First-principles data

RbZrCl5 [C2/c] by r²SCAN+rVV10 => energy above hull 73 meV/atom, cohesive energy 4.12 eV/atom, density 2.91 g/cm³
Ca6P2NCl3 [C2/m] by r²SCAN => volume 23.4 Å³/atom
hexagonal tungsten mononitride [P-6m2] by PET-OMat-S (machine-learned potential) => lowest optical phonon at the zone centre (negative if imaginary) 324.5 cm⁻¹
melt-quenched amorphous B20C38N18Si24 (3.048 g/cc) by r²SCAN+rVV10 (remark: a learned potential made the glass; this method failed its lab check; its conductivities tend to be low) => Allen-Feldman thermal conductivity at 300 K 1.58 W/(m K), thermal diffusivity at 300 K 0.689 mm²/s
Zn4SSeTe2 [P3m1] by GGA-PBEsol => energy of formation -0.52 eV/atom
Ge2ON2 [Cmc2_1], missing oxygen atom (V_O) by r²SCAN with HSE06 band edges => emission width at 300 K (electron capture at charge +2) 0.82 eV
Tb6FeSb2 [P-62m] by r²SCAN+rVV10 => highest mode slope 2.3 cm-1/GPa, highest mode Gruneisen parameter 0.71, least Gruneisen parameter of modes from 50 cm-1 0.4, bulk modulus 63 GPa
brannerite-type magnesium metavanadate, magnesium-site lithium (Li_Mg), in the growth that favours it most by r²SCAN with HSE06 band edges => formation energy with Fermi level at valence band top (charge +2) -0.65 eV, formation energy with Fermi level at valence band top (charge -1) 2.94 eV